Calculated properties

According to r2SCAN, the (111) surface of PtCu3 (Pm-3m) has an adsorption energy of CO by r2SCAN of -1.74 eV.